AgInSb$_2$ (Pmm2, No. 25) / WC / density of states within about 0.2 eV of the Fermi energy 0.508 states/eV per atom / mean magnitude of the group velocity on the Fermi surface 7.756 10⁵ m/s
La2GeBrCl (P3m1) / HSE06 hybrid DFT / calculated min. direct gap 0.88 eV / calculated E$_g$^SOC 0.67 eV
antifluorite rubidium monoxide / HSE06 hybrid DFT / calculated electronic band gap 2.8 eV
As$_2$SSe$_2$ (C2/m, No. 12) / r2SCAN + SOC (remark: The undoped crystal's own electrons and holes change the coefficient by 10 μV/K or more up to 10¹⁸ per cm³ at 600 K and up to 10¹⁹ at 900 K, and the second set's often at heavier doping and lower temperature too. Those values, of which some even have their sign reversed, hang on the gap, and on giving electrons and holes the same relaxation time. r2SCAN usually makes a gap too narrow. HSE06 gives these bands a gap of 1.08 eV) / 600 K intrinsic carrier concentration 4.4e+16 cm⁻³ / 900 K intrinsic carrier concentration 1.2e+18 cm⁻³